Formula  Space group  System  Method  Remark  Result
CaWO4 (calcium wolframate)  I4_1/a  F replacing O (F_O)  r²SCAN with HSE06 band edges  further charges may be stable  emission width at 300 K (hole capture at charge 0) 0.68 eV
KNaTe (potassium sodium telluride)  Pnma  Na vacancy defect (Vac_Na)  r²SCAN+rVV10 with HSE06 band edges  further charges may be stable  emission width at 300 K (electron capture at charge 0) 0.35 eV
YAlO3 (yttrium monoaluminate)  Pnma  Eu replacing Y (Eu_Y)  r²SCAN with HSE06 band edges  -  emission width at 300 K (hole capture at charge -1) 0.61 eV
brannerite-type zinc metavanadate  C2/m  O vacancy defect (Va_O), Wyckoff site 4i, x = 0.31, y = 0, z = 0.43  r²SCAN with HSE06 band edges  further charges may be stable  emission width at 300 K (hole capture at charge +1) 0.52 eV